First-principles data

compound & case & method & share of the lattice thermal conductivity that is tunnelling between modes at 300 K by the Boltzmann equation in r2SCAN, with one element's mass changed [%] & share of the heat-carrying phonons' scattering that is by four-phonon collisions at 300 K by the Boltzmann equation in r2SCAN, with one element's mass changed [%] & free path beyond which half of the heat is carried at 300 K by the Boltzmann equation in r2SCAN, with one element's mass changed [nm] & lattice thermal conductivity along a at 300 K by the Boltzmann equation in r2SCAN, with one element's mass changed [W/(m K)] & lattice thermal conductivity along b at 300 K by the Boltzmann equation in r2SCAN, with one element's mass changed [W/(m K)] & lattice thermal conductivity along c at 300 K by the Boltzmann equation in r2SCAN, with one element's mass changed [W/(m K)] \\
\hline
chalcopyrite ZnSiSb2 & temperature: 300, mass of: Zn, mass: 112.4 & Boltzmann equation in r2SCAN+rVV10, with Zn's mass set to 112.4 & 1.01 & 12.2 & 279.6 & 12.57 & 12.57 & 11.70 \\